Calculated properties

## BaReO$_4$Cl in Pmn2$_1$
r²SCAN results
unit cell volume: 261.0 Å³
number of formula units Z: 2